Formula & Symmetry & Case & Method & Remark & Highest-frequency Γ mode without LO–TO splitting [1/cm] \\
\hline
F & No. 64 & at 1 GPa & HSE06+D3 & without LO-TO splitting & 1096 \\
AuMgNaF6 & No. 149 & - & DFT-PBEsol & doubtful: the cells may be in different spin or electronic states, so their differences needn't come from the stated change; without LO-TO splitting & 437 \\
BiSbSeTe2 & No. 10 & -0.75% uniaxial strain along [010] & rVV10 & without LO-TO splitting & 158 \\
CaN2 & I4/mmm & - & DFT-r2SCAN & without LO-TO splitting & 1520 \\
KNaThF6 & P-3 & - & DFT-r2SCAN & without LO-TO splitting & 480 \\
Sc3Cu2CsTe6 & No. 12 & - & r2SCAN+rVV10 & without LO-TO splitting & 256 \\
BiSeO & I4/mmm & at 6 GPa & DFT-r2SCAN & without LO-TO splitting & 424 \\
Ba2SrMoO6 & I4/m & - & DFT-r2SCAN & has imaginary modes; without LO-TO splitting & 785 \\